Calculated properties

Formula & Space group & System & Functional & Result \\
\hline
BaRh$_{2}$Si$_{2}$ & P2$_{1}$/c & V$_{\mathrm{Ba}}^{×}$ center, in the barium-rich limit & r²SCAN & unrelaxed formation energy 3.75 eV; change of net moment 0.0 μB \\
Zr$_{2}$Al$_{3}$ & Fdd2 & V$_{\mathrm{Zr}}^{×}$ center, in the zirconium-rich limit & r²SCAN & unrelaxed formation energy 3.94 eV; change of net moment 0.0 μB \\
NiCr$_{2}$S$_{4}$ & C2/m & V$_{\mathrm{Cr}}^{×}$ center, in the chromium-rich limit & r²SCAN & unrelaxed formation energy 4.78 eV \\
BaMo3O10 & P21/c & neutral Mo vacancy, site 4e at 0.28 0.14 0.6, Mo-rich & r²SCAN & unrelaxed formation energy 17.79 eV; change of net moment 2 μB \\
TlPd2Se3 & P-3m1 & neutral Tl vacancy, Tl-rich & r²SCAN & unrelaxed formation energy 1.24 eV \\
YNi3Al9 & R32 & neutral Y vacancy, Y-rich & r²SCAN & unrelaxed formation energy 4.12 eV; change of net moment 0.0 μB \\
hexagonal VSi$_{2}$ & - & Vac$_{\mathrm{V}}^{×}$ center, in the vanadium-rich limit & r²SCAN & unrelaxed formation energy 3.59 eV \\
SnS & Cmcm & neutral Sn vacancy, Sn-rich & r2SCAN+rVV10 & unrelaxed formation energy 2.61 eV; change of net moment 0.0 μB \\